Computed values

* monoclinic NiPtP₄ [P2₁/c, no. 14]: HSE06 computed band-gap energy 0.27 eV
* tetragonal TaZnAl₂ [I4̄m2, no. 119]: r²SCAN calculated density 8.059 g/cm^3, avg. NN distance r_NN 2.662 Å, unit cell dimension a 3.765 Å, unit-cell parameter c 8.730 Å, Ta-site bond length averaged over the 12 nearest neighbours 2.809 Å
* Ca2Au [Pnma], (100) surface, ending in Ca over Ca: r²SCAN scalar surface stress ½ Tr f (positive if tensile) 0.9 N/m
* Ag2MgTe2 [R-3m], (11-23) surface: r2SCAN+rVV10 specific surface energy 0.57 J/m^2
* TlSrNpBr6 [P-31c]: r2SCAN+rVV10 m_e* (DOS) 15 m_e, effective conduction band density of states (300 K) 1.5e+21 cm⁻³, energy offset of the next same-spin conduction band 0.00 eV, density of states effective mass of holes 16 m_e, valence band effective density of states N_v at 300 K 1.6e+21 cm⁻³, valence-band separation E_v1 − E_v2 within the VBM spin channel 0.00 eV
* tetragonal HfSiO₄ [I4₁/amd, no. 141], O vacancy defect complexed with a P dopant on a Si site: PBE0 (+1/+3) defect level above the top of the valence band 2.73 eV, (-1/+1) defect level above the top of the valence band 6.15 eV, (-3/-1) defect level above the top of the valence band 6.28 eV
* SrErNpO6 [P-31c]: r2SCAN shifted to the HSE06 gap n_o(589 nm) 2.11, refractive index at 589 nm for light polarized along c 1.94
* (010)-oriented monoclinic Pb₂UTeO₈ surface [P2₁/c, no. 14], O termination above Pb, from the bulk band edges: HSE06 E_vac − E_CBM 3.65 eV